First-principles data

r²SCAN run on C4 Ta3 Zr1 [I4/mmm] finished: electron mean free path–resistivity product λρ_0 = 8.9 10⁻¹⁶ Ω m², ρλ along the best axis = 8.2 10⁻¹⁶ Ω m², highest ρλ among the transport axes = 10.7 10⁻¹⁶ Ω m², majority-minus-minority spin polarisation of the current = 0.00 %